First-principles data

Crystal & Space group & expt. & Functional & Result \\
\hline
cubic Laves phase CaPt$_{2}$ & - & - & r2SCAN with the coupling to phonons & γ (r2SCAN) 7.65 mJ/(mol K²) \\
ZrN on 1.8 nm HfO2 and 0.7 nm SiO2, cap plane with 1 Al and 1 Y, oxygen plane with 1 N & - & - & LDA & threshold voltage (Vt) -0.118 V; channel charge density 13.2 10¹²/cm²; effective work function (EWF) 4.09 eV; ideal work of separation 6.35 J m⁻² \\
post-aragonite barium carbonate & - & - & HSE06 hybrid DFT & calculated direct band gap 6.60 eV \\
WPtSi & F-43m, No. 216 & - & r2SCAN meta-GGA & lowest optical phonon frequency at Γ (imaginary shown as negative) 174.4 1/cm \\
double perovskite Ba2YSbO6 & Fm-3m & - & r2SCAN meta-GGA & ρ$_{calc}$ 6.44 g/cm³; energy relative to competing phases -110 meV/atom; cohesive energy of the solid 5.73 eV per atom \\
CuHgSI & Pmc2$_{1}$, No. 26 & - & HSE06 hybrid DFT & calculated direct band gap 1.65 eV \\
titania & I4/mmm, No. 139 & TiO2 (rutile, P42/mnm): density 4.26 g/cm³ (specific gravity) & r2SCAN meta-GGA & ρ$_{calc}$ 1.77 g/cm³; energy relative to competing phases 137 meV/atom \\
KCaCuF6 & R-3m & - & r2SCAN meta-GGA & ρ$_{calc}$ 3.05 g/cm³; cohesive energy of the solid 4.18 eV per atom \\